Computed values

## spinel CdGa2O4
DFT (r2SCAN) results
cell volume V: 645.0 Å³
number of formula units Z: 8

## orthorhombic MgSiN2 in Pna21
rMS-RPBEl results
volume of the unit cell (16 atoms): 173.8 Å³
volume per atom: 10.86 Å³

## Ga3P2As in C222, orthorhombic
DFT-PBE results
unit cell volume (24 atoms): 522.1 Å³

## V2AuAl in I4/mmm, tetragonal
vdW-DF3-opt1 results
unit cell volume: 113.7 Å³
number of atoms in the cell: 8